Computed values

formula & space group & theory & result \\
\hline
monoclinic Sc2Se & C2/m, No. 12 & DFT (r2SCAN) & unscreened free-electron (Drude) plasma energy 2.41 eV; minimum principal-axis bare plasma energy ħω_p,min 1.85 eV; lowest bulk plasmon energy 10.22 eV; opaque-surface solar absorptance α_sol 55 %; daylight transmission at 10 nm thickness 35 %; spectral width of the indefinite-permittivity range 0.00 eV \\
cubic SrAcB12 & Fm-3m, No. 225 & DFT (r2SCAN) & unscreened free-electron (Drude) plasma energy 4.25 eV; lowest bulk plasmon energy 1.58 eV; extent of the optically clear region above the plasmon energy 0.72 eV; opaque-surface solar absorptance α_sol 57 %; daylight transmission at 10 nm thickness 82 %; average interband contribution to Im(ε) in the 800–2500 nm range 4.3 \\
tetragonal Sc2RuGa & P4/mmm, No. 123 & DFT (r2SCAN) & unscreened free-electron (Drude) plasma energy 4.82 eV; minimum principal-axis bare plasma energy ħω_p,min 4.48 eV; lowest bulk plasmon energy 13.73 eV; opaque-surface solar absorptance α_sol 46 %; daylight transmission at 10 nm thickness 23 %; spectral width of the indefinite-permittivity range 0.00 eV \\
cubic Mg3Ni6Si2 & Im-3m, No. 229 & DFT (r2SCAN) & unscreened free-electron (Drude) plasma energy 4.08 eV; lowest bulk plasmon energy 17.21 eV; plasmonic quality factor −ε1/ε2 at 633 nm 0.41; opaque-surface solar absorptance α_sol 37 %; daylight transmission at 10 nm thickness 27 %; average interband contribution to Im(ε) in the 800–2500 nm range 37 \\
orthorhombic HfCuGa2 & Cmcm, No. 63 & DFT (r2SCAN) & unscreened free-electron (Drude) plasma energy 3.87 eV; minimum principal-axis bare plasma energy ħω_p,min 3.61 eV; lowest bulk plasmon energy 14.90 eV; opaque-surface solar absorptance α_sol 46 %; daylight transmission at 10 nm thickness 24 %; spectral width of the indefinite-permittivity range 0.00 eV \\
Pd3Se2 & C2/c & DFT (r2SCAN) & unscreened free-electron (Drude) plasma energy 3.64 eV; minimum principal-axis bare plasma energy ħω_p,min 3.40 eV; lowest bulk plasmon energy 16.84 eV; plasmonic quality factor −ε1/ε2 at 633 nm 0.29; opaque-surface solar absorptance α_sol 39 %; daylight transmission at 10 nm thickness 29 % \\
orthorhombic ScMoB4 & Immm, No. 71 & DFT (r2SCAN) & unscreened free-electron (Drude) plasma energy 5.62 eV; minimum principal-axis bare plasma energy ħω_p,min 4.46 eV; lowest bulk plasmon energy 22.38 eV; opaque-surface solar absorptance α_sol 43 %; daylight transmission at 10 nm thickness 26 %; spectral width of the indefinite-permittivity range 0.00 eV \\
hexagonal Mg5Ga5Sn & P-6m2, No. 187 & DFT (r2SCAN) & unscreened free-electron (Drude) plasma energy 4.68 eV; minimum principal-axis bare plasma energy ħω_p,min 4.04 eV; lowest bulk plasmon energy 13.17 eV; plasmonic quality factor −ε1/ε2 at 633 nm 1.0; opaque-surface solar absorptance α_sol 21 %; daylight transmission at 10 nm thickness 11 % \\
hexagonal Mg3Ni2Ir3B & P-62m, No. 189 & DFT (r2SCAN) & unscreened free-electron (Drude) plasma energy 4.12 eV; minimum principal-axis bare plasma energy ħω_p,min 3.22 eV; lowest bulk plasmon energy 19.14 eV; plasmonic quality factor −ε1/ε2 at 633 nm 0.01; opaque-surface solar absorptance α_sol 40 %; daylight transmission at 10 nm thickness 24 % \\
tetragonal Ti4TaGe3 & I4/mcm, No. 140 & DFT (r2SCAN) & unscreened free-electron (Drude) plasma energy 2.59 eV; minimum principal-axis bare plasma energy ħω_p,min 1.83 eV; lowest bulk plasmon energy 19.05 eV; opaque-surface solar absorptance α_sol 47 %; daylight transmission at 10 nm thickness 25 %; spectral width of the indefinite-permittivity range 0.00 eV \\
hexagonal CaLa5Ga3 & P63/mcm, No. 193 & DFT (r2SCAN) & unscreened free-electron (Drude) plasma energy 2.38 eV; minimum principal-axis bare plasma energy ħω_p,min 2.05 eV; lowest bulk plasmon energy 11.27 eV; plasmonic quality factor −ε1/ε2 at 633 nm 0.19; opaque-surface solar absorptance α_sol 39 %; daylight transmission at 10 nm thickness 20 % \\
cubic VFe4Zn & F-43m, No. 216 & DFT (r2SCAN) & unscreened free-electron (Drude) plasma energy 3.66 eV; lowest bulk plasmon energy 14.50 eV; opaque-surface solar absorptance α_sol 38 %; daylight transmission at 10 nm thickness 18 %; average interband contribution to Im(ε) in the 800–2500 nm range 54 \\
NbV2C & Cmcm & DFT (r2SCAN) & unscreened free-electron (Drude) plasma energy 4.02 eV; minimum principal-axis bare plasma energy ħω_p,min 3.89 eV; lowest bulk plasmon energy 23.58 eV; opaque-surface solar absorptance α_sol 43 %; daylight transmission at 10 nm thickness 18 %; spectral width of the indefinite-permittivity range 0.00 eV \\
cubic Ba2Mg6CuZn & Fm-3m, No. 225 & DFT (r2SCAN) & unscreened free-electron (Drude) plasma energy 3.24 eV; lowest bulk plasmon energy 9.64 eV; plasmonic quality factor −ε1/ε2 at 633 nm 0.10; opaque-surface solar absorptance α_sol 43 %; daylight transmission at 10 nm thickness 23 %; average interband contribution to Im(ε) in the 800–2500 nm range 24 \\
rhombohedral LaMg2Au2Ge2 & R-3m, No. 166 & DFT (r2SCAN) & unscreened free-electron (Drude) plasma energy 4.01 eV; minimum principal-axis bare plasma energy ħω_p,min 3.83 eV; lowest bulk plasmon energy 12.17 eV; opaque-surface solar absorptance α_sol 50 %; daylight transmission at 10 nm thickness 23 %; spectral width of the indefinite-permittivity range 0.00 eV \\
tetragonal LaCu4In8 & I4/mmm, No. 139 & DFT (r2SCAN) & unscreened free-electron (Drude) plasma energy 4.96 eV; lowest bulk plasmon energy 11.97 eV; plasmonic quality factor −ε1/ε2 at 633 nm 0.71; opaque-surface solar absorptance α_sol 26 %; daylight transmission at 10 nm thickness 15 %; spectral width of the indefinite-permittivity range 0.00 eV \\
tetragonal Mg4Ir3Zn & I4/mmm, No. 139 & DFT (r2SCAN) & unscreened free-electron (Drude) plasma energy 5.24 eV; minimum principal-axis bare plasma energy ħω_p,min 5.04 eV; lowest bulk plasmon energy 15.12 eV; plasmonic quality factor −ε1/ε2 at 633 nm 0.67; opaque-surface solar absorptance α_sol 33 %; daylight transmission at 10 nm thickness 27 % \\
tetragonal Ca2Ni4SiP3 & P4mm, No. 99 & DFT (r2SCAN) & unscreened free-electron (Drude) plasma energy 4.24 eV; minimum principal-axis bare plasma energy ħω_p,min 4.03 eV; lowest bulk plasmon energy 16.63 eV; opaque-surface solar absorptance α_sol 48 %; daylight transmission at 10 nm thickness 42 %; spectral width of the indefinite-permittivity range 0.00 eV \\
orthorhombic EuCo2Ga3 & Cmcm, No. 63 & DFT (r2SCAN) & unscreened free-electron (Drude) plasma energy 1.77 eV; minimum principal-axis bare plasma energy ħω_p,min 1.59 eV; lowest bulk plasmon energy 14.64 eV; opaque-surface solar absorptance α_sol 47 %; daylight transmission at 10 nm thickness 25 %; spectral width of the indefinite-permittivity range 0.00 eV \\
Sn2SbO6 & P42/mnm & DFT (r2SCAN) & unscreened free-electron (Drude) plasma energy 2.66 eV; minimum principal-axis bare plasma energy ħω_p,min 2.45 eV; lowest bulk plasmon energy 1.30 eV; extent of the optically clear region above the plasmon energy 0.33 eV; opaque-surface solar absorptance α_sol 74 %; daylight transmission at 10 nm thickness 79 % \\
ErRh4B4 & I41/acd & DFT (r2SCAN) & unscreened free-electron (Drude) plasma energy 2.40 eV; minimum principal-axis bare plasma energy ħω_p,min 2.26 eV; lowest bulk plasmon energy 21.38 eV; opaque-surface solar absorptance α_sol 44 %; daylight transmission at 10 nm thickness 21 %; spectral width of the indefinite-permittivity range 0.00 eV \\
orthorhombic Mg3Rh3Ga2 & Immm, No. 71 & DFT (r2SCAN) & unscreened free-electron (Drude) plasma energy 3.85 eV; minimum principal-axis bare plasma energy ħω_p,min 3.39 eV; lowest bulk plasmon energy 14.94 eV; plasmonic quality factor −ε1/ε2 at 633 nm 0.17; opaque-surface solar absorptance α_sol 42 %; daylight transmission at 10 nm thickness 28 % \\
1T-NbS2 & - & r²SCAN+rVV10 & unscreened free-electron (Drude) plasma energy 4.46 eV; minimum principal-axis bare plasma energy ħω_p,min 2.02 eV; lowest bulk plasmon energy 21.42 eV; plasmonic quality factor −ε1/ε2 at 633 nm 0.11; opaque-surface solar absorptance α_sol 57 % \\
tetragonal Mg3Au2 & I4/mmm, No. 139 & DFT (r2SCAN) & unscreened free-electron (Drude) plasma energy 7.78 eV; minimum principal-axis bare plasma energy ħω_p,min 7.61 eV; lowest bulk plasmon energy 9.06 eV; plasmonic quality factor −ε1/ε2 at 633 nm 1.4; opaque-surface solar absorptance α_sol 17 %; daylight transmission at 10 nm thickness 23 % \\